Task: estimate the r2SCAN + spin-orbit coupling result for electrons in Sr2NF [Fd-3m].
Answer: Seebeck coefficient at 600 K (doping 1e+18 per cm³) -470 μV/K, Seebeck coefficient at 600 K (doping 1e+19 per cm³) -275 μV/K and Seebeck coefficient at 600 K (doping 1e+20 per cm³) -111 μV/K

Task: estimate the r2SCAN + spin-orbit coupling result for p-type carriers in monoclinic RbH2PO4 [No. 11] (remark: The holes are so heavy that they may hop rather than move in bands, which the calculation assumes).
Answer: Seebeck coefficient at 600 K (doping 1e+18 per cm³) 774 μV/K, Seebeck coefficient at 600 K (doping 1e+19 per cm³) 576 μV/K, Seebeck coefficient at 600 K (doping 1e+20 per cm³) 378 μV/K and Seebeck coefficient at 600 K (doping 1e+21 per cm³) 182 μV/K

Q: What does r2SCAN + spin-orbit coupling give for p-type carriers in Ba3Se2S [No. 164]?
A: The Seebeck coefficient at 600 K (doping 1e+18 per cm³) is 677 μV/K, the Seebeck coefficient at 600 K (doping 1e+19 per cm³) is 480 μV/K, the Seebeck coefficient at 600 K (doping 1e+20 per cm³) is 290 μV/K and the Seebeck coefficient at 600 K (doping 1e+21 per cm³) is 135 μV/K.

Q: What does r2SCAN + spin-orbit coupling give for holes in Zn3BeTe4 [I-42m]?
A: The Seebeck coefficient at 600 K (doping 1e+18 per cm³) is 549 μV/K, the Seebeck coefficient at 600 K (doping 1e+19 per cm³) is 352 μV/K, the Seebeck coefficient at 600 K (doping 1e+20 per cm³) is 171 μV/K and the Seebeck coefficient at 600 K (doping 1e+21 per cm³) is 58 μV/K.

Task: estimate the HSE06 + spin-orbit coupling result for conduction electrons in Cu2YLaO2Se2 [No. 99].
Answer: Seebeck coefficient at 600 K (doping 1e+18 per cm³) -444 μV/K, Seebeck coefficient at 600 K (doping 1e+19 per cm³) -252 μV/K and Seebeck coefficient at 600 K (doping 1e+20 per cm³) -105 μV/K

Q: What does r2SCAN + spin-orbit coupling give for conduction electrons in Ba2GeS4 [No. 11]?
A: The Seebeck coefficient at 600 K (doping 1e+18 per cm³) is -631 μV/K, the Seebeck coefficient at 600 K (doping 1e+19 per cm³) is -433 μV/K, the Seebeck coefficient at 600 K (doping 1e+20 per cm³) is -240 μV/K and the Seebeck coefficient at 600 K (doping 1e+21 per cm³) is -79 μV/K.

Task: estimate the r2SCAN + spin-orbit coupling result for conduction electrons in stannite InZn2CuSe4 (remark: The undoped crystal's own electrons and holes change the coefficient by 10 μV/K or more up to 10¹⁸ per cm³ at 900 K, and the second set's often at heavier doping and lower temperature too. Those values hang on the gap, and on giving electrons and holes the same relaxation time. r2SCAN usually makes a gap too narrow. HSE06 gives these bands a gap of 1.37 eV).
Answer: Seebeck coefficient at 600 K (doping 1e+18 per cm³) -285 μV/K and Seebeck coefficient at 600 K (doping 1e+19 per cm³) -121 μV/K

Q: What does HSE06 + spin-orbit coupling give for p-type carriers in monoclinic AgO?
A: The Seebeck coefficient at 600 K (doping 1e+18 per cm³) is 722 μV/K, the Seebeck coefficient at 600 K (doping 1e+19 per cm³) is 570 μV/K, the Seebeck coefficient at 600 K (doping 1e+20 per cm³) is 373 μV/K and the Seebeck coefficient at 600 K (doping 1e+21 per cm³) is 181 μV/K.